Computed values

According to r2SCAN, Ti$_2$WB$_6$ [C2/m] has a volume of the unit cell (18 atoms) of 153.4 Å³.
According to r2SCAN, ScIrSb [F$\bar{4}$3m] has a volume of the unit cell of 251.2 Å³, a number of formula units Z of 4 and a volume per atom of 20.93 Å³.
According to PBEsol, Cu [Fm-3m] has a volume of the unit cell of 45.43 Å³ and a number of atoms in the cell of 4.
At the PET-OMAD-S (machine-learned potential) level, TiTaAl2 [P4/mmm] shows a volume of the unit cell of 63.81 Å³ and a number of formula units Z of 1.
According to OFR2, Rb$_2$HCl [P4/mmm] has a volume of the unit cell (4 atoms) of 127.8 Å³.
According to r2SCAN, BaInSn [P-6m2] has a volume of the unit cell of 212.0 Å³ and a number of atoms in the cell of 6.
At the r2SCAN level, Hf$_2$GaN [P6$_3$/mmc] shows a volume of the unit cell of 123.0 Å³, a number of atoms in the cell of 8 and a volume per atom of 15.38 Å³.
According to r2SCAN, U2TaN3 [P63/mmc] has a volume of the unit cell of 157.2 Å³ and a number of formula units Z of 2.
At the HSE06+D3 level, ErPt$_2$ [Fd$\bar{3}$m] shows a volume of the unit cell of 419.0 Å³ and a number of formula units Z of 8.
At the PBEsol level, CuSi [Immm] shows a volume of the unit cell of 109.4 Å³ and a number of atoms in the cell of 8.
According to r2SCAN, Sr$_4$Tc$_3$O$_{10}$ [I4/mmm] has a volume of the unit cell (34 atoms) of 444.4 Å³.
At the SevenNet-0 (machine-learned potential) level, BaMg2P2O8 [R-3] shows a volume of the unit cell (hexagonal axes, Z = 3) of 493.5 Å³.